DFT results

r²SCAN gives RhPt3 intermetallic (Pm-3m, no. 221) an energy above hull of 10 meV/atom, a cohesive energy of 5.64 eV/atom, a states at Fermi level of 1.39 per eV per atom, an unenhanced Sommerfeld coefficient of 13.08 mJ/(mol K²), a density of 19.08 g/cm³ and a formation energy with spin-orbit coupling of -0.023 eV/atom.

r²SCAN gives CaY2Au2 intermetallic (P4/mbm, no. 127) an energy above hull of 40 meV/atom, a cohesive energy of 4.18 eV/atom, a states at Fermi level of 0.97 per eV per atom, an unenhanced Sommerfeld coefficient of 11.45 mJ/(mol K²), a density of 7.87 g/cm³ and a formation energy with spin-orbit coupling of -0.784 eV/atom.

r2SCAN+U+rVV10 gives the cesium indium chromium chloride Cs3InCr2Cl9 (P-3m1, no. 164) an energy above hull of 34 meV/atom, a states at Fermi level of 0.10 per eV per atom, an unenhanced Sommerfeld coefficient of 3.3 mJ/(mol K²) and a density of 3.85 g/cm³.

r²SCAN gives LaTiPt2Zn (I-4m2) an energy above hull of 52 meV/atom, a cohesive energy of 5.22 eV/atom, a states at Fermi level of 0.93 per eV per atom, an unenhanced Sommerfeld coefficient of 10.95 mJ/(mol K²), a density of 10.76 g/cm³ and a formation energy with spin-orbit coupling of -0.926 eV/atom.

r²SCAN predicts that CaNiSn intermetallic (P4/nmm, no. 129) has an energy above hull of 14 meV/atom, a cohesive energy of 3.82 eV/atom, a states at Fermi level of 0.72 per eV per atom, an unenhanced Sommerfeld coefficient of 5.07 mJ/(mol K²), a density of 5.37 g/cm³ and a formation energy with spin-orbit coupling of -0.489 eV/atom.

r2SCAN+rVV10 predicts that Rb2Mo3As3 (P-6m2) has an energy above hull of 0.0 meV/atom, a cohesive energy of 4.02 eV/atom, a states at Fermi level of 0.35 per eV per atom, an unenhanced Sommerfeld coefficient of 6.56 mJ/(mol K²) and a density of 5.46 g/cm³.

r²SCAN gives the titanium niobium ruthenium boride TiNb5Ru10B4 (P4/m, no. 83) an energy above hull of 0.0 meV/atom, a cohesive energy of 6.80 eV/atom, a states at Fermi level of 0.24 per eV per atom, an unenhanced Sommerfeld coefficient of 11.6 mJ/(mol K²) and a density of 9.92 g/cm³.

r²SCAN predicts that ScAg2Ga intermetallic (F-43m, no. 216) has an energy above hull of 75 meV/atom, a cohesive energy of 3.43 eV/atom, a states at Fermi level of 0.43 per eV per atom, an unenhanced Sommerfeld coefficient of 4.00 mJ/(mol K²) and a density of 7.75 g/cm³.